First-principles data

C₈H₁₈BrLiN₂O₄ (No. 43) by r²SCAN+rVV10 → field gradient Vzz (Li) 0.061 ×10²¹ V/m², field gradient's asymmetry (Li) 0.93, quadrupole coupling size (Li) 0.059 MHz, highest NQR line (Li) 0.034 MHz, field gradient Vzz (N) -3.38 ×10²¹ V/m², field gradient's asymmetry (N) 0.03
Zn5S3SeTe (R3m) by r²SCANh → calculated band gap 1.3 eV
Ca₂TiNi₃As₄ (No. 21), Sn at the As position (Sn_As) (site 2 of 3), 1/12 substitution by HSE → substitution energy 0.9 eV
LiEuB₃S₆ (No. 9) by r²SCAN → mean Bader charge (Li) 0.90 e, mean Bader charge (Eu) 1.56 e, mean Bader charge (B) 1.78 e, mean Bader charge (S) -1.30 e
C₂I₄O₂Pt₂ (No. 15), pressure: 1 GPa by HSE06+D3(BJ) (remark: doubtful) → mean electron mass 1.33 m_e
Ge₂MoO₅ (No. 14) by r²SCAN+rVV10 → density 4.24 g/cm³, energy above competing phases 220 meV/atom, cohesive energy 5.20 eV/atom
ordered Mg₀.₈Hg₀.₂S (No. 160), La at the Hg position (La_Hg), optimal growth conditions for forming the defect by r²SCAN with HSE06 band edges (remark: further charges may be stable) → formation energy with Fermi level at valence band top (charge +1) 0.25 eV, formation energy with Fermi level at valence band top (charge -1) 4.47 eV
Rb₂TeBr₄I₂ (No. 87) by r²SCAN → lowest optical phonon at the zone centre (negative if imaginary) 23.31 cm⁻¹, mean electronic relative permittivity 4.006, long-wavelength refractive index (mean over directions) 2.002, birefringence (extraordinary less ordinary index) 0.179
Ca₄AsNSe (No. 107), for T = 300 K by r²SCAN → lattice thermal conductivity 2.2 W/(m K), isotopically pure lattice thermal conductivity 2.2 W/(m K), lattice thermal conductivity in 100 nm grains 1.7 W/(m K), lattice thermal diffusivity 1.4 mm²/s, isochoric heat capacity 1.63 MJ/(m³ K), heat capacity weighted anharmonic linewidth percent of frequency 4.9
SrWO₄ (No. 15), Ga at the W position (Ga_W), 1/4 substitution by r²SCAN → lattice constant a 7.676 Å, lattice constant b 12.00 Å, lattice constant c 5.428 Å, mean distance from the doped site to its 4 nearest neighbours 1.845 Å, change in volume per atom 0.582 %
NiTiSnS₃ (No. 11) by r²SCAN → elastic constant (C46) 7.7 GPa
Li₂ThAs₂ (No. 164) by r²SCAN shifted to the HSE06 gap → refractive index at long wavelengths 3.16, electronic permittivity 9.96, refractive index at 589 nm 4.24, birefringence at long wavelengths 0.346, birefringence at 589 nm 0.725, onset of direct absorption at 1 per μm 1.84 eV
ordered In₀.₅Al₀.₅N (No. 156), pressure: 2 GPa by GGA-PBEsol → calculated smallest direct gap 0.964 eV; vs experiment: In0.5Al0.5N (alloy, wurtzite, P63mc): optical gap = 2.56 eV (film, sputtered on sapphire, degenerate n-type 10^20-10^21 cm-3, Burstein-Moss shifted)
Rb₃Hg₂Cl₂F₅ (No. 139), (001) surface plane by r²SCAN → surface ionization energy 6.2 eV
YScO3/BiGa0.5In0.5O3 on KTaO3(001) by a dielectric-dependent hybrid + spin-orbit coupling (remark: this method failed a lab check: barrier for electrons) → electron barrier from the first layer into the second -2.253 eV
NiPd2Pt (P4/mmm) by r²SCAN → quadrupole coupling size (Pd) 20.9 MHz, highest NQR line (Pd) 6.04 MHz
FeCo₄Pd₆Cu (No. 25) by PBEsol+DMFT → calculated band gap 0.0 eV
zircon-type ScVO₄, neutral O vacancy (Vac_O), O-rich by r²SCAN+rVV10 → defect formation energy 5.5 eV
Mn₂Fe₃ (No. 123) by r²SCAN → absorption of a small sphere in water (400 to 700 nm) 14 μm²/μm³, absorption of a small sphere in water (700 to 1350 nm) 3.9 μm²/μm³
C₁₄H₁₈Au₂Cl₄N₂ (No. 12), ε_biax = +1.5% in the (001) plane by r²SCAN+D3(BJ) (remark: doubtful) → mean electron mass 1.49 m_e
ordered Mg₀.₇₅Zn₀.₂₅O (No. 8) by r²SCAN (remark: signs depend on the cell's orientation) → Pockels coefficient (r51) -1.96 pm/V, Pockels coefficient (r13) -1.84 pm/V, Pockels coefficient (r11) -1.58 pm/V, Pockels coefficient (r33) 1.08 pm/V, Pockels coefficient (r62) 0.98 pm/V, Pockels coefficient (r21) 0.96 pm/V
USnS₄ (No. 12) by r²SCAN+rVV10 → hole mass (at 8° from c) 0.97 m_e, hole mass (along b) 1.5 m_e, hole mass (at 8° from the normal to the bc plane) 9.1 m_e
ErBi₂O₄Cl (No. 123), (001) surface plane, top layer half a plane of Cl, then Bi, from the bulk band edges by r²SCAN (remark: 4f levels left out) → surface electron affinity 5.0 eV
β-NiS, (112̄0) surface plane, top layer S, then Ni by r²SCAN → work function 5.6 eV
Zr₆PtIn (No. 200) by vdW-DF-cx → density of states within about 0.2 eV of the Fermi level 1.143 states/eV per atom
Pb₆Bi₄SnTe₁₁Se₂ (No. 2), temperature: 600, bands: hse06 by Boltzmann transport with scattering in proportion to the density of states (r²SCAN's bands fitted to HSE06's, with spin-orbit coupling) → Seebeck coefficient without doping at 600 K, with scattering in proportion to the density of states -315 μV/K
ordered Cd₀.₅Zn₀.₅GeP₂ (No. 82) by r²SCAN → powder d 93.8 pm/V, largest d with pump and harmonic polarised alike 128 pm/V, Miller ratio 0.100 pm/V
SrCu₂O₂ (No. 141) by HSE06+BSE → refractive index at 589 nm with excitons 2.545
ZnW₈N₉ (No. 160), dopants close together by r²SCAN+SOC (remark: doubtful: it includes the strain energy of another functional's geometry) → interaction energy of the pair (negative for attraction) 0.498 eV
CaNi₂O₄ (No. 15) by r²SCAN+U → largest spin moment within a sphere 1.00 μB, mean spin splitting in the top 1 eV of filled states 0.071 eV, mean spin splitting in the bottom 1 eV of empty states 0.086 eV, best other order less best altermagnet 1.4 meV per magnetic atom
B2 SmCd by r²SCAN → interband ε2 (3 eV) 13, interband ε2 (5 eV) 4.4
MgVN₂ (No. 13) by r²SCAN → shear modulus 151 GPa, Young's modulus 360 GPa, Poisson ratio 0.19, density 4.56 g/cm³, hydrostatic bulk modulus 193 GPa, universal anisotropy index 0.14